Computed values

Q: What does r²SCAN give for a dilute Rh solute in V6C5 (P3112) (remark: it replaces V)?
A: The solution energy at the solubility limit is 1.83 eV and the ΔV on adding the solute is 2.5 Å³ per solute atom.